Simulation summary

Th3In5 (Cmcm), (110) surface, top layer In, then In and 2 Th / r²SCAN / work function φ: 3.7 eV
HfZr2C2 (C2/m), (131) surface / r²SCAN / work function φ: 3.5 eV